DFT results

[r²SCAN+rVV10] C₁₄H₁₂ClIN₂O₃ (P1̄, triclinic): electrons per atom (filled shells, C 2p) = 2.7, band centre from the valence band top (filled shells, C 2p) = -5.09 eV, electrons per atom (filled shells, H 1s) = 0.6, band centre from the valence band top (filled shells, H 1s) = -5.94 eV, electrons per atom (filled shells, O 2p) = 4.7, band centre from the valence band top (filled shells, O 2p) = -3.68 eV
[r²SCAN+rVV10] Co₂NbAs₃ (Pmn2₁, orthorhombic): density = 8.26 g/cm³, energy above competing phases = 17 meV/atom, cohesive energy = 4.73 eV/atom, states at Fermi level = 0.31 per eV per atom
[HSE] Ba2CaAl2As4 (C2/m), Si on Al's site: transition level above valence band (+1/0) = 0.82 eV, transition level below conduction band (+1/0) = 0.01 eV
[r²SCAN] Au₅PdZr₆ (C2/m, monoclinic): states at Fermi level with spin-orbit coupling = 0.67 per eV per atom